First-principles data

DFT-r2SCAN gives MoNa4Se5 in P1, No. 1 a unit cell volume (70 atoms) of 1865 Å³. r2SCAN+U+rVV10 gives RbBiVI6 in P312 a unit cell volume of 395.7 Å³, a number of formula units Z of 1 and a volume per atom of 43.97 Å³. DFT-PBEsol predicts that Sn2Ge3S5 in Immm, No. 71 has a unit cell volume (20 atoms) of 418.0 Å³ and a volume per atom of 20.90 Å³. DFT-PBEsol predicts that AlTlHgSeTe3 in P1, No. 1 has a volume of the conventional unit cell of 221.0 Å³, a number of atoms in the cell of 7 and a volume per atom of 31.58 Å³. DFT-PBEsol gives Zn4Ca2B4ON in Cmmm, No. 65 a unit-cell volume of 286.4 Å³ and a number of formula units Z of 2. PBE+D3 predicts that Ba2H3NO6 in P-62m, No. 189 has a cell volume of 159.6 Å³, a number of formula units Z of 1 and a volume per atom of 13.30 Å³. AM05 predicts that SnZnLi2Se4 in Pc, No. 7 has a cell volume (16 atoms) of 398.4 Å³ and a volume per atom of 24.90 Å³. DFT-PBE predicts that ZnCd2Se3 in I-4m2, No. 119 has a volume of the conventional unit cell of 331.5 Å³, a number of atoms in the cell of 12 and a volume per atom of 27.63 Å³. vdW-DF-C09 gives CdSbP in R3m, No. 160 a unit cell volume (hexagonal axes) of 210.1 Å³ and a number of atoms in the cell of 9. DFT-PBEsol predicts that AuSrGe2 in Cmcm, No. 63 has a cell volume (Z = 4) of 359.4 Å³. PET-OMat-S (machine-learned potential) predicts that ZnPt4Nb2Mg in R-3m, No. 166 has a cell volume V (hexagonal axes) of 394.9 Å³, a number of atoms in the cell of 24 and a volume per atom of 16.45 Å³. DFT-HSE06 gives Na2Cd2GeSn in P-6m2 a volume of the conventional unit cell of 144.1 Å³, a number of formula units Z of 1 and a volume per atom of 24.02 Å³. DFT-PBEsol gives TaMnC2 in Amm2, No. 38 a unit cell volume of 73.95 Å³ and a number of atoms in the cell of 8. rev-vdW-DF2 predicts that Zr3S2Se2Te2 in P3m1 has a unit-cell volume (9 atoms) of 235.3 Å³. r2SCAN+rVV10 gives C18H20N8NiO2 in P-1, No. 2 a unit cell volume of 445.4 Å³ and a number of formula units Z of 1. r2SCAN+rVV10 predicts that Ba3H4I2 in P3m1, No. 156 has a unit cell volume of 227.7 Å³ and a number of formula units Z of 1. BEEF-vdW predicts that zinc diarsenide in P21/c, No. 14 has a unit cell volume (Z = 8) of 594.2 Å³ and a volume per atom of 24.76 Å³. DFT-r2SCAN gives HfMgSe3 in R-3, No. 148 a volume of the unit cell (hexagonal axes, 30 atoms) of 718.8 Å³. DFT-PBEsol predicts that Cr2TiMo3V6 in Immm, No. 71 has a volume of the conventional unit cell (Z = 2) of 321.6 Å³. r2SCAN+rVV10 predicts that CuPdSiGe3 in R3m, No. 160 has a conventional cell volume (hexagonal axes, Z = 3) of 302.0 Å³ and a volume per atom of 16.78 Å³. DFT-r2SCAN predicts that Mo5Pd in Cmmm has a volume of the unit cell (Z = 2) of 186.8 Å³ and a volume per atom of 15.57 Å³. DFT-r2SCAN gives CuNiLa2 in P21/m, No. 11 a cell volume of 192.7 Å³ and a number of atoms in the cell of 8. SevenNet-l3i5+D3(BJ) (machine-learned potential) predicts that Zn3Cd2S5 in R3m, No. 160 has a cell volume (hexagonal axes) of 650.8 Å³, a number of atoms in the cell of 30 and a volume per atom of 21.69 Å³. DFT-r2SCAN predicts that Sc4N2SbTe in P-6m2 has a volume of the conventional unit cell of 136.5 Å³ and a number of atoms in the cell of 8. DFT (LDA) predicts that D022 tantalum trialuminide has a unit cell volume of 121.1 Å³ and a number of formula units Z of 2. DFT-HSE06 predicts that Cr2HfSiC4 in P3m1, No. 156 has a volume of the unit cell (8 atoms) of 90.85 Å³ and a volume per atom of 11.36 Å³. DFT (LDA) gives CuPtWNb in Pmm2, No. 25 a unit cell volume of 57.99 Å³, a number of formula units Z of 1 and a volume per atom of 14.50 Å³. DFT-HSE06 gives In4LaCa in Imm2, No. 44 a volume of the unit cell of 335.8 Å³, a number of formula units Z of 2 and a volume per atom of 27.99 Å³. vdW-DF-cx gives GaCuPtLa in R3m, No. 160 a volume of the unit cell (hexagonal axes) of 238.7 Å³ and a number of atoms in the cell of 12. PET-OMat-S (machine-learned potential) predicts that WTa4N5 in P-6m2, No. 187 has a volume of the conventional unit cell (10 atoms) of 108.6 Å³. DFT-r2SCAN predicts that Al3ZnSr2 in Cm, No. 8 has a volume of the unit cell of 295.8 Å³ and a number of formula units Z of 2. DFT-HSE06 gives ZrSeTe in I212121, No. 24 a cell volume V of 465.4 Å³, a number of atoms in the cell of 12 and a volume per atom of 38.78 Å³.